First-principles data

Li4NBr (space group R-3m) by r²SCAN => calculated band gap 2.25 eV
W0.75Mo0.25Se2/HfS2 van der Waals heterostructure by r2SCAN+rVV10 => E_bind 15.67 meV Å⁻², vdW gap width 3.438 Å, interface dipole -0.072 eV